{"formula": "CePdSb2", "sg": "P4/nmm", "xc": "r²SCAN", "d(log moment)/d(log volume)": 0.97, "bulk modulus under hydrostatic loading [GPa]": 60.9}
{"formula": "RhAuTe4", "sg": "#10", "xc": "r2SCAN+rVV10", "interband contribution to ε2 at 3 eV": 16, "interband contribution to ε2 at 5 eV": 6.3}
{"formula": "KFeSe2O6", "sg": "#164", "xc": "r2SCAN+U", "net magnetization [μ_B/atom]": 0.00}
{"formula": "Li2BiSbSe4", "sg": "P2/m", "xc": "r2SCAN shifted to the HSE06 gap + SOC", "refractive index at 589 nm in a direction 4° from the a axis": 4.14, "index of refraction at 589 nm almost perpendicular to the ab-plane": 4.35, "refractive index at 589 nm for light polarized along b": 4.46}
{"formula": "ULiNaF6", "sg": "#102", "xc": "r2SCAN+U", "U-site μ_spin magnitude (incl. SOC) [μ_B]": 1.58, "total spin magnetic moment with spin-orbit coupling [μB per formula unit]": 1.91}
{"formula": "Ga6Fe8Mn2Cd5S28", "sg": "#1", "xc": "r²SCAN", "mass density [g/cm3]": 3.69, "energy relative to competing phases [meV/atom]": 26, "cohesive energy per atom [eV/atom]": 3.76}
{"formula": "CrRh2Sb", "sg": "#139", "xc": "r²SCAN", "DOS(EF) [per eV per atom]": 0.56}
{"formula": "SnThNa2Se4", "sg": "#10", "xc": "r2SCAN+rVV10", "dNN(Th–Se) [Å]": 2.88, "dNN(Na–Se) [Å]": 2.99, "dNN(Sn–Se) [Å]": 2.99}